Simulation summary

Calculations on cubic ThZrO4 [Fd-3m] with r2SCAN yield a unit-cell volume of 1231 Å³ and a number of formula units Z of 16. Calculations on tetragonal Zr2MnCoIr2Al2 [P-4m2] with r2SCAN yield a unit cell volume of 125.0 Å³ and a number of atoms in the cell of 8. Calculations on trigonal Li2SiF6 [P31c] with HSE06 yield a unit cell volume of 187.0 Å³ and a number of formula units Z of 2. With AM05+U, we obtain for HgZn3S2Se2 [P3m1] a conventional cell volume of 176.9 Å³ and a number of formula units Z of 1.